Formula & Space group & Case & Functional & Remark & Result \\
\hline
FeNiRh$_{6}$ & P4/mmm & - & r2SCAN with spin–orbit coupling & - & orbital moments (spins along c, Ni) 0.061 μB; orbital moments (spins along a, Ni) 0.067 μB \\
Nb$_{2}$V$_{3}$Fe & R-3m & Os$_{\mathrm{Fe}}$, site fraction 1/4 & DFT (PBEsol) & - & substitution energy -0.61 eV \\
C$_{24}$H$_{12}$Cl$_{4}$N$_{4}$O$_{2}$S$_{8}$ & P-1 & at 2 GPa & mBEEF & - & calculated band gap 0.00 eV \\
Pt$_{2}$Te & C2/m & - & DFT (r2SCAN) & - & calculated band gap with spin-orbit coupling 0.00 eV \\
YCrOSe2 & C2/m & - & DFT (r2SCAN) & - & elastic constant (C11) 168 GPa; elastic constant (C12) 75.9 GPa; elastic constant (C13) 52.3 GPa; elastic constant (C22) 180 GPa; elastic constant (C23) 64.8 GPa; elastic constant (C33) 175 GPa \\
La2Zr2O7 & Fd-3m & electrons & HSE06 with spin–orbit coupling & - & Seebeck coefficient at 300 K (doping 1e+18 per cm³) -477 μV/K; Seebeck coefficient at 300 K (doping 1e+19 per cm³) -282 μV/K; Seebeck coefficient at 300 K (doping 1e+20 per cm³) -114 μV/K; Seebeck coefficient at 300 K (doping 1e+21 per cm³) -31 μV/K \\
Ba$_{2}$In$_{2}$SnBi$_{4}$ & C2/m & - & hybrid DFT (HSE06) & - & calculated band gap 0.00 eV \\
PdGa$_{2}$Se$_{4}$ & I-42d & - & r2SCAN+rVV10 & - & density 5.08 g/cm³; energy above competing phases 150 meV/atom; cohesive energy 3.50 eV/atom; states at Fermi level 0.04 per eV per atom \\
LiUBr$_{6}$ & C2/c & - & hybrid DFT (HSE06) & - & calculated least direct gap 2.97 eV \\
Ge2V2O7 & C2/c & - & r2SCAN+U & - & shear modulus 44.3 GPa; Young's modulus 116 GPa; Poisson ratio 0.31; density 4.26 g/cm³; hydrostatic bulk modulus 84.0 GPa; universal anisotropy index 1.3 \\
Cd$_{2}$BeO$_{3}$ & Cmc2$_{1}$ & - & DFT (r2SCAN) & signs depend on the cell's orientation & ions' part of the Pockels coefficient (r33) -0.45 pm/V; ions' part of the Pockels coefficient (r13) 1.27 pm/V; ions' part of the Pockels coefficient (r51) 0.58 pm/V; ions' part of the Pockels coefficient (r23) 0.87 pm/V; ions' part of the Pockels coefficient (r42) 0.49 pm/V \\
LaAg$_{4}$In & F-43m & - & DFT (LDA) & - & volume 20.0 Å³ per atom \\
Ta$_{3}$V$_{2}$W$_{4}$ & P-3m1 & - & DFT (r2SCAN) & - & states at the Fermi level per eV per atom of its element (Ta 5d) 0.71; states at the Fermi level per eV per atom of its element (V 3d) 0.97; states at the Fermi level per eV per atom of its element (W 5d) 0.66 \\
F-43m ZnSe(100) on I4mm Pb2ZrTiO6(110) [perovskite (100)] & - & - & r2SCAN+rVV10 with HSE06 band edges & - & valence offset (film less substrate) 0.676 eV \\
CaPtGeSi$_{2}$ & I4mm & - & DFT (PBEsol) & - & energy of formation -0.68 eV per atom \\
YRhBi & Pnma & - & DFT (r2SCAN) & - & quadrupole coupling size (Bi) 209 MHz; highest NQR line (Bi) 34.7 MHz \\
WAl5 & P6322 & holes & HSE06 with spin–orbit coupling & - & Seebeck coefficient at 300 K (doping 1e+18 per cm³) 0 μV/K; Seebeck coefficient at 300 K (doping 1e+19 per cm³) 0 μV/K \\
RbBr$_{6}$Cl & P1 & - & r2SCAN+rVV10 & - & electron density of states mass 15 m_e; effective density of conduction states at 300 K 1.5e+21 per cm³; distance to the next conduction band 0.30 eV; hole mass 4.3 m_e; hole density of states mass 6.7 m_e; effective density of valence states at 300 K 4.4e+20 per cm³ \\
Fe$_{3}$O$_{2}$F$_{4}$ & C2/m & - & r2SCAN+U & - & hole mass (along c) 7.5 m_e \\
junction between LaScO$_{3}$ and BaSnO$_{3}$ on BaSnO$_{3}$(001) & - & - & a dielectric-dependent hybrid with spin–orbit coupling & - & hole barrier from the first layer into the second 0.493 eV; calculated first layer's gap 6.044 eV; calculated second layer's gap 3.031 eV \\
MgCr$_{2}$Pt$_{9}$ & P4/mmm & - & DFT (r2SCAN) & - & density 17.50 g/cm³; energy above competing phases -2 meV/atom; cohesive energy 5.42 eV/atom; states at Fermi level 1.16 per eV per atom \\
HfTi$_{2}$Te$_{6}$ & P-31m & (0001)-plane biaxial strain: -2% & HSE06+D3(BJ) & - & calculated band gap 0.00 eV \\
Ca2Au2Al3 & C2/m & - & DFT (r2SCAN) & - & electrons per atom (filled shells, Au 5d) 9.6; band centre from the Fermi level (filled shells, Au 5d) -5.63 eV; electrons per atom (filled shells, Al 3p) 2.7; band centre from the Fermi level (filled shells, Al 3p) -3.05 eV \\
Mg4TaPN6 & Cm & - & DFT (PBEsol) & - & lowest optical phonon at the zone centre (negative if imaginary) 160.7 cm⁻¹; mean electronic relative permittivity 4.933; long-wavelength refractive index (mean over directions) 2.221 \\
PrNdS$_{2}$F$_{2}$ & P4mm & - & DFT (r2SCAN) & 4f levels left out & calculated least direct gap 1.67 eV \\
Sc$_{4}$Cu$_{2}$In$_{5}$ & P2/m & - & DFT (r2SCAN) & - & wavelength (dip in reflectance) 430 nm; reflectance (dip in reflectance) 46 % \\
LaMnSiN & P4/nmm & - & DFT (r2SCAN) & - & bulk modulus 106 GPa \\
C10H24BrN2NaO5 & C2 & - & r2SCAN+rVV10 & - & elastic constant (C46) -0.5 GPa \\
Ni$_{6}$Ge$_{5}$ & C2/m & - & DFT (r2SCAN) & - & energy of formation -0.20 eV per atom \\
F-43m BeTe (110)/Fdd2 PtF$_{4}$ (110) & - & - & r2SCAN+rVV10 with HSE06 band edges & - & valence offset (film less substrate) 1.63 eV; conduction offset (film less substrate) 0.712 eV \\
RbLiSnCl$_{6}$ & P312 & (0001)-plane biaxial strain: -1.6% & DFT (r2SCAN) & - & volume 29.7 Å³ per atom \\
TiWRu$_{3}$Co$_{3}$ & P-4m2 & (100)-plane biaxial strain: +1% & DFT (r2SCAN) & - & volume 12.8 Å³ per atom \\